{"formula": "Ir₄La₂MgSi₃", "sg": "C222", "xc": "r2SCAN", "lattice constant a [Å]": 5.897, "lattice constant b [Å]": 5.899, "lattice constant c [Å]": 10.38}